| Crystal | Symmetry | System | Theory | Remark | Electron effective mass m* [mₑ] |
|---|---|---|---|---|---|
| SO2 | Aea2 | - | LDA+SOC | - | 2.47 |
| POBr3 | Pnma | - | r2SCAN+rVV10 | - | 1.30 |
| Ga2CaSiN4 | I-42m | - | r²SCAN | - | 0.25 |
| LaCuO3 | Pm-3m | - | r²SCAN | - | 0.68 |
| C6H3ONCl4 | P-1 | - | r2SCAN+rVV10 | - | 3.80 |
| PtSnHfS2Se4 | Cm | - | r2SCAN+D3(BJ) | doubtful | 1.12 |
| LiNbIrGa | F-43m | - | GGA-PBEsol | - | 0.28 |
| InSeS | P21/c | - | MS-B86bl | - | 0.50 |
| Al4NP2As | Pmm2 | - | r²SCAN | doubtful | 0.26 |
| HfAgPO5 | C2/c | - | HISS | - | 0.54 |
| CoSr3N3 | P63/m | - | r²SCAN | - | 0.43 |
| MnHg2TlCl8 | P-1 | - | r2SCAN+U+rVV10 | - | 10.00 |
| ScKFr2Br6 | Fm-3m | - | r2SCAN+rVV10 | - | 3.20 |
| C4H6N4O3S2 | P-1 | under an applied pressure of 2 GPa | N12 | - | 2.73 |
| Rb2PbUTe4 | P2/m | - | r2SCAN+rVV10 | - | 6.00 |
| In3Al2P5 | I-4m2 | - | r²SCAN | - | 0.23 |